[r²SCAN] Na3Ce2SmS6 (space group C2/m): effective valence band density of states (300 K) = 1.4e+21 cm⁻³, spacing between the uppermost valence band and the next one of like spin = 0.00 eV, magnitude of the VBM offset between spin channels = 2.03 eV